We ran r²SCAN on CaO2Tl5 in R-3m and found that its smallest unscreened plasma frequency for any polarisation direction is 0.19 eV, its largest principal plasma frequency is 5.95 eV, its r.m.s. velocity on the Fermi surface is 9.18 10⁵ m/s, its ρλ figure of merit is 20.4 10⁻¹⁶ Ω m², its ρλ along the best axis is 13.6 10⁻¹⁶ Ω m² and its net transport spin polarization along the majority-spin direction is 0.0 %.